DFT results

Formula	Symmetry	System	Method	Remark	Formation energy (E_F = E_g/2) [eV]
Ca3MgO4	Cmmm	interstitial H, growth conditions most conducive to defect formation	r²SCAN with HSE06 band edges	-	1.34
BaCaMgSbP	Cmc21	La-for-Ba substitution, growth conditions most conducive to defect formation	r²SCAN+rVV10 with HSE06 band edges	-	0.21
Ba2MgGa2P4	C2/m	missing Ba atom, growth conditions most conducive to defect formation	r²SCAN with HSE06 band edges	further charges may be stable	0.29
Ba4RhSbO8	Cmmm	N-for-O substitution, 8o site (0.25, 0, 0.26), at the chemical potential limit giving the defect its lowest formation energy	r²SCAN with HSE06 band edges	-	2.87
In2MoO6	P42/mnm	interstitial O, growth conditions most conducive to defect formation	r²SCAN with HSE06 band edges	further charges may be stable	2.87
ZnGaON	Pca21	Ni-for-Zn substitution, at the chemical potentials of the host's decomposition phases	r²SCAN with HSE06 band edges	further charges may be stable	2.80
Ag2SnTe2S	Cmc21	antisite S on the Te sublattice, growth conditions most conducive to defect formation	r²SCAN+rVV10 with HSE06 band edges	-	0.17
CaTe3O8	C2/c	O vacancy, site 8f at 0.1 0.24 0.12, in the growth that favours it most	r²SCAN with HSE06 band edges	further charges may be stable; From another starting structure this defect rearranged the whole cell, so a lower form exists, its energies are upper limits, and its levels may be wrong	0.76
Sr2TiO(PO4)2	Cc	La-for-Sr substitution, 4a site (0, 0.38, 0.5), most favorable growth conditions for the defect	r²SCAN with HSE06 band edges	further charges may be stable	-1.11
DyPSe3S	P-1	Pm-for-Dy substitution, growth conditions most conducive to defect formation	r²SCAN+rVV10 with HSE06 band edges	-	-0.04
CaMgSe2	R-3m	interstitial H, growth conditions most conducive to defect formation	r²SCAN with HSE06 band edges	-	2.34
pyrochlore La2Hf2O7	Fd-3m	Nd on La's site, in the growth that favours it most	r²SCAN with HSE06 band edges	further charges may be stable	0.02